First-principles data

Q: What does r2SCAN give for Cl3Cs2I2Sb in Cm, No. 8?
A: The density is 3.54 g/cm³, the energy above competing phases is 40 meV/atom and the cohesive energy is 2.74 eV/atom.

Q: What does PET-OMat-S+D3(BJ) (machine-learned potential) give for a 2D form of ordered W0.5Mo0.5Se2 in C2/m, No. 12 (2-layer)?
A: The cleavage energy is 0.57 J/m2.

Task: estimate the PBEsol result for Ba2BrCuO2 in R-3m, No. 166.
Answer: shear modulus (Hill average) 14.91 GPa, Young's modulus (Hill average) 40.40 GPa, elastic constant C11 71.79 GPa, elastic constant C12 39.56 GPa and elastic constant C13 32.20 GPa

Task: estimate the linear response in PBEsol result for CNTh2 in R-3m, No. 166.
Answer: electron-phonon coupling λ 0.52

Task: estimate the r2SCAN result for As2CsPdTl in Cmcm, No. 63.
Answer: electronic permittivity 15.55

Q: What does r2SCAN give for Cu2O8P2Th5 in I4/mmm, No. 139?
A: The magnetic moment is 0.00 μB/atom.

Q: What does r²SCAN+rVV10 give for Sn2(PO4)Cl in Ama2?
A: The calculated band gap is 2.91 eV.

Q: What does r2SCAN give for C4CdN4Se4Zn in P2_1, No. 4?
A: The magnetic moment is 0.00 μB/atom.

Task: estimate the r²SCAN+rVV10 result for CrMgSb in P4/nmm, No. 129.
Answer: volume 20.9 Å³/atom

Task: estimate the the Bethe-Salpeter equation (on r²SCAN's bands) result for O5Rb2Ti2 in C2/m, No. 12 (gap: G0W0).
Answer: binding energy of the lowest singlet exciton by the Bethe-Salpeter equation 1.901 eV, height of the first bright exciton above the lowest singlet 267 meV, separation of the lowest singlet from the first that isn't dark 0.000 meV, total oscillator strength of the first bright exciton 0.24 per nm³ and best-polarised oscillator strength of the first bright exciton 0.7 per nm³

Q: What does PET-OMAD-S (machine-learned potential) give for NbRuSb half-Heusler?
A: The shear modulus (Hill average) is 61.14 GPa, the Young's modulus (Hill average) is 163.5 GPa, the elastic constant C11 is 251.4 GPa, the elastic constant C12 is 125.1 GPa, the elastic constant C44 is 59.85 GPa and the Poisson's ratio (Hill average) is 0.337.

Q: What does r2SCAN give for CaP2Zn2 in P-3m1, No. 164?
A: The density is 4.07 g/cm³, the energy above competing phases is -105 meV/atom and the cohesive energy is 3.21 eV/atom.